Computed values

According to PBE+D3(BJ), B1 ZnO has a volume of the unit cell of 79.01 Å³, a number of atoms in the cell of 8 and a volume per atom of 9.877 Å³.
At the r2SCAN level, cubic Al1 B1 Sc3 (space group Pm-3m) shows a conventional cell volume (Z = 1) of 100.3 Å³ and a volume per atom of 20.06 Å³.
At the r2SCAN level, tetragonal Ag1 Au2 In1 (space group P4/mmm) shows a unit cell volume (Z = 1) of 73.91 Å³.
According to r2SCAN, ZrTa2C3 (space group I4/mmm) has a cell volume V (12 atoms) of 140.1 Å³.
According to SevenNet-0 (machine-learned potential), orthorhombic Cu1 Nb11 (space group Immm) has a unit cell volume (Z = 2) of 428.4 Å³ and a volume per atom of 17.85 Å³.
At the PET-OMat-S (machine-learned potential) level, V2WHfN4 (space group P3m1) shows a unit cell volume (16 atoms) of 158.2 Å³.
At the PBEsol level, tetragonal Bi2 F4 O2 Sr1 (space group I4/mmm) shows a cell volume V (18 atoms) of 275.4 Å³.
At the PBE level, trigonal Cd2 Co3 Mg1 O6 (space group P3m1) shows a unit cell volume (Z = 1) of 161.7 Å³.
At the r2SCAN level, orthorhombic Al3 Hf2 (space group Fdd2) shows a unit cell volume (Z = 8) of 715.8 Å³.
According to r²SCAN+U, tetragonal F6 K2 Mn1 Na1 (space group P4/mnc) has a cell volume V of 284.0 Å³ and a number of formula units Z of 2.
At the PET-OMat-S (machine-learned potential) level, monoclinic C1 Fe2 La2 Si2 (space group C2/m) shows a unit cell volume (Z = 2) of 248.7 Å³ and a volume per atom of 17.76 Å³.
According to PBEsol, rhombohedral Al2 Mg1 O6 Si1 (space group R-3) has a conventional cell volume (hexagonal axes, 30 atoms) of 269.2 Å³.